DFT results

formula & space group & functional & result \\
\hline
Be₂Hg₂MgTe₅ & R3m, No. 160 & PET-OMAD-S (machine-learned potential) & shear modulus (Hill average) 15.54 GPa; Young's modulus (Hill average) 41.72 GPa; elastic constant C11 63.07 GPa; elastic constant C12 30.00 GPa; elastic constant C13 32.08 GPa; elastic constant C33 88.49 GPa \\
PbCa₂I₆ & P3̄1m, No. 162 & vdW-DF3-opt2 & shear modulus (Hill average) 7.49 GPa; Young's modulus (Hill average) 19.09 GPa; elastic constant C11 30.48 GPa; elastic constant C12 8.88 GPa; elastic constant C13 8.13 GPa \\